Calculated properties

Calculations on AgBi3S5 (space group C2/m) with DFT-r2SCAN yield a bulk over shear modulus of 2.62, a longitudinal sound speed of 3.15 km/s, a transverse sound speed of 1.59 km/s, a mean sound speed of 1.78 km/s, a Debye temperature of 181 K and a minimum lattice thermal conductivity of 0.41 W/(m K).